Calculated properties

| Formula | Symmetry | Method | Result |
|---|---|---|---|
| In5CuPd4 | P3m1, no. 156 | r2SCAN | unit cell volume 187.0 Å³; number of formula units Z 1 |
| Zn | Fm-3m | r²SCAN+rVV10 | unit cell volume (4 atoms) 56.32 Å³ |
| Cu2SnAl3 | Fmm2, no. 42 | optB86b-vdW | unit cell volume (Z = 4) 389.1 Å³ |
| GaS | Amm2, no. 38 | rev-vdW-DF2 | unit cell volume 347.6 Å³; number of atoms in the cell 16; volume per atom 21.72 Å³ |